Calculated properties

Formula  Symmetry  Theory  Remark  Result
Tl2CdSiTe4  I-42m  HSEsol  -  magnetic moment 0.00 μB/formula unit
FrLaS2  R-3m  r2SCAN+rVV10  -  net moment per formula unit 0.00 μB
nickel monosulfide  P-3m1  r2SCAN+rVV10  -  magnetic moment 0.00 μB per formula unit
Li2PdSb  P63/mmc  DFT-r2SCAN  -  net moment 0.00 μB per formula unit
Zr15WO32  I-42m  DFT-r2SCAN  the magnetic order is undecided  net magnetic moment per formula unit 2.00 μB
LuIn8P9S36  I-4  r2SCAN+rVV10  -  magnetic moment per formula unit 0.00 μB
NiMn2O6  Pnnm  r2SCAN+U  -  net magnetic moment per formula unit 0.00 μB
Ra2LaWO6  R-3m  r2SCAN+U  -  magnetic moment 0.00 μB/formula unit